We ran BEEF-vdW on InAlGa2Mn2 (Cm) (remark: another spin order may be lower) and found that its total magnetic moment per formula unit is 2.90 μB.
When ZnK2SiSe4 (I-42m) is calculated with r²SCAN, the total magnetic moment per formula unit is 0.00 μB.
We ran r²SCAN on PaAg2CsTe4 (C2/m) and found that its total magnetic moment per formula unit is 0.00 μB.
We ran HSE12 on gamma′-PdFe3N and found that its total magnetic moment per formula unit is 9.17 μB.
When MnCr4 (I4/m) is calculated with r²SCAN, the total magnetic moment per formula unit is 0.00 μB.
When ZnBaBr4 (I4_1/a) is calculated with r²SCAN, the total magnetic moment per formula unit is 0.00 μB.
When FeMnCsN2 (Cmme) is calculated with r²SCAN, the total magnetic moment per formula unit is 0.00 μB.
We ran r²SCAN+rVV10 on CoBi3 (P-3) (remark: the magnetic order is undecided) and found that its total magnetic moment per formula unit is 1.73 μB.
When KNbCl6 (R3) is calculated with r²SCAN+rVV10, the total magnetic moment per formula unit is 0.00 μB.
When Al7Pt2Rh4 (P-1) is calculated with r²SCAN, the total magnetic moment per formula unit is 0.00 μB.
We ran revPBE+D3 on Al2Fe3Si3O12 (Ia-3d) (remark: D3 may have made this false) and found that its total magnetic moment per formula unit is 4.0 μB.
We ran PBE on MnAs (Pnma) and found that its total magnetic moment per formula unit is 1.62 μB.